WP2 (C2/m), Cd substituting for W, 1 in 12 | r²SCAN | substitution energy E_sub: 3.47 eV
SiO2(110) [I-42d]/tetragonal GeO2(100) | r²SCAN+rVV10 | interface separation energy: 1.25 J/m2 | d_min (film–substrate): 1.69 angstrom | interface dipole: 0.10 eV
Ni7Mg2 (No. 12) | r²SCAN + spin-orbit coupling | magnetic anisotropy constant K: 0.43 MJ/m³ | E_MCA: 0.042 meV per magnetic atom | anisotropy field: 3.4 T | magnetic hardness parameter: 2.35 | theoretical maximum energy product: 19 kJ/m³ | spin-only saturation magnetization μ₀M_s: 0.31 T
ZnPtU (No. 62), (102) slab | r²SCAN | WF: 3.19 eV
Zr0.75Y0.25B12 (No. 225), substitutionally disordered alloy | r²SCAN | ΔE_mix: -0.2 meV atom⁻¹ | regular-solution coefficient of the mixing energy: -0.014 eV per shared site | density: 3.59 g/cm3 | relative excess volume V^E/V_Vegard: 0.0 %
PtPdNiTa (No. 119) | r²SCAN | optical absorption per unit volume of a small spherical particle in water between 400 and 700 nm: 7.2 μm²/μm³ | optical absorption per unit volume of a small spherical particle in water between 700 and 1350 nm: 3.5 μm²/μm³
Bi2Sr2O2Se3 (No. 12) | HSE06 + spin-orbit coupling | intrinsic S(600 K) along the σ_max axis: -485 μV/K | intrinsic S(900 K) along the σ_max axis: -285 μV/K | intrinsic thermopower along the second most conductive direction at 600 K: 874 μV/K | intrinsic thermopower along the second most conductive direction at 900 K: 679 μV/K | thermopower S at 600 K (undoped, direction of third-highest electrical conductivity): 1126 μV/K | thermopower S at 900 K (undoped, direction of third-highest electrical conductivity): 821 μV/K
ZrSe2(0001)/MgF2(100) stack, coincidence cell 2 | r²SCAN+rVV10 with HSE06 band edges | Ev(ZrSe2) - Ev(MgF2): 5.68 eV | Ec(ZrSe2) - Ec(MgF2): -3.11 eV
GaCrInF6 (No. 5) | HSE (remark: doubtful: two programs disagree under PBEsol) | average nearest-neighbor distance ⟨dNN⟩: 1.994 angstrom
AlPtCr (No. 194) | MACE-MPA-0 (machine-learned potential) (remark: not the ground state) | G_Hill: 59.00 GPa | Hill-averaged Young's modulus: 155.4 GPa | elastic stiffness c11: 301.5 GPa | elastic stiffness c12: 138.8 GPa | elastic stiffness c13: 85.58 GPa | elastic stiffness c33: 152.0 GPa
V2MoTa3C6 (No. 99) | PET-OMat-S (machine-learned potential) | mean atomic volume: 10.5 Å3/atom
Nb3TiS5Se3 (No. 156) | optB86b-vdW (remark: doubtful: it includes the strain energy of another functional's geometry) | enthalpy of formation: -1.11 eV per atom